| crystal | symmetry | functional | remark | mixing enthalpy with respect to Fm-3m Li2O and Fm-3m Ag2O [meV per atom] |
|---|---|---|---|---|
| LiAgO | F-43m | HSE06 hybrid DFT | doubtful: it includes the strain energy of another functional's geometry | 187.9 |